Calculated properties

At the DFT-r2SCAN level, V3CrAl2 (space group Cmmm) shows a total spin moment of 0.00 μB/formula unit. At the DFT-r2SCAN level, CaNb₂Ir₂ (space group No. 139) shows a total spin moment of 0.00 μB/formula unit. At the r²SCAN+rVV10 level, Cd₃BeS₄ (space group No. 121) shows a total spin moment of 0.00 μB/formula unit. At the DFT-r2SCAN level, Ni₂PtZn₅ (space group No. 139) shows a total spin moment of 0.00 μB/formula unit. According to r²SCAN+rVV10, Hf₃ZrBe₂Ge₂Te₂ (space group No. 187) has a total spin moment of 0.00 μB/formula unit. At the DFT-HSE06 level, Fe₃PtSi₄ (space group No. 146) (remark: another spin order may be lower) shows a total spin moment of 2.12 μB/formula unit. According to DFT-r2SCAN, NaBi₂IrO₆ (space group No. 14) has a total spin moment of 0.00 μB/formula unit. At the HISS level, IrCuO₄ (space group No. 65) (remark: other calculations of this phase find no net moment) shows a total spin moment of 2.00 μB/formula unit. At the DFT-r2SCAN level, Sm2WN4 (space group Fddd) (remark: 4f moments left out) shows a total spin moment of 0.00 μB/formula unit. According to HSEsol, Be₂SeS (space group No. 186) has a total spin moment of 0.00 μB/formula unit. According to DFT-r2SCAN, scandium phosphate (ScPO₄) (space group No. 20) has a total spin moment of 0.00 μB/formula unit. According to r²SCAN+rVV10, KF2 (space group R-3m) has a total spin moment of 1.00 μB/formula unit. According to DFT-PBEsol, WPt₂Co (space group No. 63) has a total spin moment of 0.42 μB/formula unit. At the DFT-r2SCAN level, CaMgO2 (space group R-3m) shows a total spin moment of 0.00 μB/formula unit. At the DFT-r2SCAN level, RbBaBi₂MnFe₃O₁₀ (space group No. 25) shows a total spin moment of 0.00 μB/formula unit. According to HSE06+D3, Li₆BaBi₂Te (space group No. 160) has a total spin moment of 0.00 μB/formula unit. According to SCAN+rVV10, Fe₂PtNi₉ (space group No. 123) (remark: another spin order may be lower) has a total spin moment of 12.98 μB/formula unit. According to DFT-r2SCAN, CsKO (space group No. 129) has a total spin moment of 0.00 μB/formula unit. At the DFT-PBE level, NbMoAs (space group No. 62) shows a total spin moment of 0.00 μB/formula unit. According to optB86b-vdW, TeSe₂ (space group No. 166) has a total spin moment of 0.00 μB/formula unit. At the MGGAC level, Sc₂CoPb (space group No. 123) (remark: doubtful; another spin order may be lower) shows a total spin moment of 0.65 μB/formula unit. According to DFT-r2SCAN, CsTb₃Ni₈As₈ (space group No. 123) (remark: 4f moments left out) has a total spin moment of 0.00 μB/formula unit. According to DFT-r2SCAN, V₃CAs (space group No. 63) has a total spin moment of 0.00 μB/formula unit. At the vdW-DF-cx level, selenium dioxide (SeO₂) (space group No. 33) shows a total spin moment of 0.00 μB/formula unit.